NaSmS<sub>2</sub> in R-3m, rhombohedral, at a temperature of 600 K; r2SCAN meta-GGA; frequency at which the normalised accumulated lattice thermal conductivity reaches 50% 67 cm⁻¹; frequency at which the normalised accumulated lattice thermal conductivity reaches 90% 117 cm⁻¹
TaVGeC in P63mc; r2SCAN meta-GGA; interband ε<sub>2</sub> at 0.5 eV 38; interband ε<sub>2</sub> at 0.75 eV 47; interband ε<sub>2</sub> at 1 eV 49; interband ε<sub>2</sub> at 1.25 eV 49; interband ε<sub>2</sub> at 1.5 eV 26; interband ε<sub>2</sub> at 2 eV 14
HfTi<sub>3</sub>N<sub>4</sub> in Pm-3m, cubic; r2SCAN meta-GGA; Fermi-level DOS projected onto Hf 5d orbitals (per eV per Hf atom) 0.28; Fermi-level DOS projected onto Ti 3d orbitals (per eV per Ti atom) 0.83; Fermi-level DOS projected onto N 2p orbitals (per eV per N atom) 0.10
Ba<sub>3</sub>Sr<sub>3</sub>Ge<sub>4</sub> in Amm2, orthorhombic; r2SCAN meta-GGA; Fermi-level DOS projected onto Ba 5d orbitals (per eV per Ba atom) 0.65; Fermi-level DOS projected onto Sr 4d orbitals (per eV per Sr atom) 0.56; Fermi-level DOS projected onto Ge 4s orbitals (per eV per Ge atom) 0.008; Fermi-level DOS projected onto Ge 4p orbitals (per eV per Ge atom) 1.05